| Crystal | Case | Functional | Remark | Electron potential energy step due to the dopant, SiO2 side minus Si side [eV] |
|---|---|---|---|---|
| La_Si at the graded SiO2/Si(001) interface | 1.69×10¹⁴/cm² | DFT-r2SCAN | a nearly equal site gives another shift; includes band bending; a lone dopant may differ; an idealized interface; this method failed its lab check | -1.16 |